First-principles data

1. brookite TiO2 (Pbca): SevenNet-l3i5+D3(BJ) (machine-learned potential) unit cell volume 259.9 Å³, number of formula units Z 8
2. V₂Mo₄C₃ (P31m, trigonal): SCAN unit cell volume (9 atoms) 106.8 Å³
3. RhLaH₆ (R3̄m, rhombohedral): GGA-PBEsol volume of the unit cell (hexagonal axes) 211.7 Å³, number of atoms in the cell 24, volume per atom 8.820 Å³
4. Pb₃N₂P₂ (Pm, monoclinic): MACE-MPA-0 (machine-learned potential) (remark: doubtful: it relaxed to a cell whose proportions differ from the given one's by over 8%) cell volume (Z = 2) 324.0 Å³
5. WO₂I₂ (tungsten diiodide dioxide) (Imm2, orthorhombic): HSE06+D3 volume of the unit cell (Z = 2) 242.5 Å³, volume per atom 24.25 Å³
6. W₃VTa₂ (Cmmm, orthorhombic): GGA-PBEsol unit cell volume 189.8 Å³, number of atoms in the cell 12
7. FrOsF6 (R-3m): HSE unit cell volume (hexagonal axes, Z = 3) 497.0 Å³
8. V₂SiO₅ (Fddd, orthorhombic): r²SCAN+U unit cell volume (64 atoms) 718.1 Å³